formula	symmetry	functional	remark	cell volume V (Z = 1) [Å³]
CaYCo$_2$Ge$_2$	P$\bar{3}$m1, trigonal	PET-OMat-S (machine-learned potential)	doubtful: it relaxed to a cell whose proportions differ from the given one's by over 8%	116.0